First-principles data

With r²SCAN, we obtain for red bronze KMo3O9 (C2/m) a cell volume V of 714.5 Å³, a number of atoms in the cell of 52 and a volume per atom of 13.74 Å³.
Calculations on MnFe4Co6Si (C2/m) with r²SCAN yield a cell volume V (Z = 2) of 272.2 Å³.